{"formula": "TiRhAl2", "sg": "P3m1", "xc": "r²SCAN", "elastic stiffness c13 [GPa]": 104.3, "elastic stiffness c33 [GPa]": 260.1, "elastic stiffness c44 [GPa]": 66.50, "orientationally averaged unscreened plasma frequency [eV]": 3.768, "Drude ħω_p (ab-plane component) [eV]": 4.022, "bare c-axis plasma frequency ωp,c [eV]": 3.201}
{"formula": "tetragonal HfTiB2", "sg": "P4/mmm, No. 123", "xc": "r²SCAN", "elastic stiffness c13 [GPa]": 59.79, "elastic stiffness c33 [GPa]": 398.7, "elastic stiffness c44 [GPa]": 56.95, "orientationally averaged unscreened plasma frequency [eV]": 7.118, "Drude ħω_p (ab-plane component) [eV]": 7.073, "bare c-axis plasma frequency ωp,c [eV]": 7.208}
{"formula": "calcite-type scandium borate", "xc": "GGA-PBEsol", "elastic stiffness c13 [GPa]": 113.2, "elastic stiffness c33 [GPa]": 203.3, "elastic stiffness c44 [GPa]": 78.06, "Poisson's ratio (Voigt–Reuss–Hill average)": 0.297, "longitudinal sound velocity vl (polycrystalline) [km s⁻¹]": 8.999, "polycrystalline shear wave velocity [km s⁻¹]": 4.833}
{"formula": "rhombohedral ZrVC", "sg": "R3m, No. 160", "xc": "GGA-PBEsol", "elastic stiffness c13 [GPa]": 124.2, "elastic stiffness c33 [GPa]": 208.6, "elastic stiffness c44 [GPa]": 44.88, "orientationally averaged unscreened plasma frequency [eV]": 4.391, "Drude ħω_p (ab-plane component) [eV]": 4.408, "bare c-axis plasma frequency ωp,c [eV]": 4.359}
{"formula": "α-lithium aluminum oxide", "xc": "GGA-PBEsol", "elastic stiffness c13 [GPa]": 30.71, "elastic stiffness c33 [GPa]": 256.0, "elastic stiffness c44 [GPa]": 65.11, "Poisson's ratio (Voigt–Reuss–Hill average)": 0.208, "longitudinal sound velocity vl (polycrystalline) [km s⁻¹]": 9.254, "polycrystalline shear wave velocity [km s⁻¹]": 5.622}
{"formula": "tetragonal AlBP2", "sg": "P-4m2, No. 115", "xc": "GGA-PBEsol", "elastic stiffness c13 [GPa]": 74.20, "elastic stiffness c33 [GPa]": 237.7, "elastic stiffness c44 [GPa]": 87.96, "Poisson's ratio (Voigt–Reuss–Hill average)": 0.234, "empirical Vickers hardness estimate [GPa]": 11.31, "longitudinal sound velocity vl (polycrystalline) [km s⁻¹]": 9.036}
{"formula": "tetragonal TaCoNiAl", "sg": "P4mm, No. 99", "xc": "GGA-PBEsol", "elastic stiffness c13 [GPa]": 162.0, "elastic stiffness c33 [GPa]": 306.5, "elastic stiffness c44 [GPa]": 135.1, "orientationally averaged unscreened plasma frequency [eV]": 4.829, "Drude ħω_p (ab-plane component) [eV]": 5.325, "mean ρ0 × λ over crystal directions [10⁻¹⁶ Ω m²]": 9.135}
{"formula": "tetragonal IrCu", "sg": "P4/mmm, No. 123", "xc": "GGA-PBEsol", "elastic stiffness c13 [GPa]": 231.3, "elastic stiffness c33 [GPa]": 272.0, "elastic stiffness c44 [GPa]": 122.5, "Poisson's ratio (Voigt–Reuss–Hill average)": 0.356, "longitudinal sound velocity vl (polycrystalline) [km s⁻¹]": 4.770, "polycrystalline shear wave velocity [km s⁻¹]": 2.256}
{"formula": "In2AlP2As", "sg": "I-4m2", "xc": "GGA-PBEsol", "elastic stiffness c13 [GPa]": 54.04, "elastic stiffness c33 [GPa]": 95.25, "elastic stiffness c44 [GPa]": 43.39, "Poisson's ratio (Voigt–Reuss–Hill average)": 0.291, "empirical Vickers hardness estimate [GPa]": 5.044, "longitudinal sound velocity vl (polycrystalline) [km s⁻¹]": 5.047}
{"formula": "TaWC", "sg": "P3m1", "xc": "GGA-PBEsol", "elastic stiffness c13 [GPa]": 194.8, "elastic stiffness c33 [GPa]": 550.3, "elastic stiffness c44 [GPa]": 163.4, "orientationally averaged unscreened plasma frequency [eV]": 5.751, "Drude ħω_p (ab-plane component) [eV]": 5.534, "bare c-axis plasma frequency ωp,c [eV]": 6.162}
{"formula": "tetragonal TiTaAl2", "sg": "P4/mmm, No. 123", "xc": "GGA-PBEsol", "elastic stiffness c13 [GPa]": 98.87, "elastic stiffness c33 [GPa]": 208.4, "elastic stiffness c44 [GPa]": 121.7, "orientationally averaged unscreened plasma frequency [eV]": 5.192, "Drude ħω_p (ab-plane component) [eV]": 5.107, "bare c-axis plasma frequency ωp,c [eV]": 5.357}
{"formula": "CuAl3", "sg": "I4/mmm", "xc": "GGA-PBEsol", "elastic stiffness c13 [GPa]": 57.48, "elastic stiffness c33 [GPa]": 186.4, "elastic stiffness c44 [GPa]": 24.78, "Poisson's ratio (Voigt–Reuss–Hill average)": 0.341, "longitudinal sound velocity vl (polycrystalline) [km s⁻¹]": 6.061, "polycrystalline shear wave velocity [km s⁻¹]": 2.977}
{"formula": "ZnSiN2", "sg": "R-3m", "xc": "vdW-DF2", "elastic stiffness c13 [GPa]": 42.46, "elastic stiffness c33 [GPa]": 356.2, "elastic stiffness c44 [GPa]": 6.97, "Poisson's ratio (Voigt–Reuss–Hill average)": 0.357, "longitudinal sound velocity vl (polycrystalline) [km s⁻¹]": 7.000, "polycrystalline shear wave velocity [km s⁻¹]": 3.301}
{"formula": "hexagonal AlCu", "sg": "P6_3/mmc, No. 194", "xc": "GGA-PBEsol", "elastic stiffness c13 [GPa]": 79.96, "elastic stiffness c33 [GPa]": 257.7, "elastic stiffness c44 [GPa]": 51.34, "orientationally averaged unscreened plasma frequency [eV]": 6.271, "Drude ħω_p (ab-plane component) [eV]": 6.181, "bare c-axis plasma frequency ωp,c [eV]": 6.446}
{"formula": "tetragonal TiSiC2", "sg": "P-4m2, No. 115", "xc": "DFT-LDA", "elastic stiffness c13 [GPa]": 146.7, "elastic stiffness c33 [GPa]": 311.3, "elastic stiffness c44 [GPa]": 48.38, "Poisson's ratio (Voigt–Reuss–Hill average)": 0.366, "longitudinal sound velocity vl (polycrystalline) [km s⁻¹]": 8.720, "polycrystalline shear wave velocity [km s⁻¹]": 4.006}
{"formula": "trigonal AlNbCO", "sg": "P3m1, No. 156", "xc": "GGA-PBEsol", "elastic stiffness c13 [GPa]": 88.49, "elastic stiffness c33 [GPa]": 213.8, "elastic stiffness c44 [GPa]": 40.28, "orientationally averaged unscreened plasma frequency [eV]": 2.567, "Drude ħω_p (ab-plane component) [eV]": 2.514, "bare c-axis plasma frequency ωp,c [eV]": 2.671}
{"formula": "rhombohedral CdZnTe2", "sg": "R3m, No. 160", "xc": "GGA-PBEsol", "elastic stiffness c13 [GPa]": 29.40, "elastic stiffness c33 [GPa]": 81.20, "elastic stiffness c44 [GPa]": 15.71, "Poisson's ratio (Voigt–Reuss–Hill average)": 0.324, "longitudinal sound velocity vl (polycrystalline) [km s⁻¹]": 3.444, "polycrystalline shear wave velocity [km s⁻¹]": 1.756}
{"formula": "hcp Tc", "sg": "P63/mmc", "measured": "Poisson's ratio 0.31 (hcp), longitudinal speed of sound 6220 m/s (hcp, polycrystal, 298 K), transverse speed of sound 3270 m/s (hcp, polycrystal, 298 K)", "xc": "GGA-PBEsol", "elastic stiffness c13 [GPa]": 205.4, "elastic stiffness c33 [GPa]": 589.8, "elastic stiffness c44 [GPa]": 147.0, "Poisson's ratio (Voigt–Reuss–Hill average)": 0.296, "longitudinal sound velocity vl (polycrystalline) [km s⁻¹]": 6.801, "polycrystalline shear wave velocity [km s⁻¹]": 3.660}